Computed values

Formula	Functional	Remark	Hole injection barrier [eV]
Al₂O₃ with a crystalline Re metal gate, with 7 O/nm² at the interface	r²SCAN with HSE06 band edges	a learned potential made the glass; doubtful	3.136
PrCd(100) (Pm-3m) on Pb₂ZrTiO₆(100) (I4mm) [perovskite (110)]	r²SCAN+rVV10 with HSE06 band edges	this method failed a lab check: a barrier's change between two metals on one substrate; 4f levels left out	2.95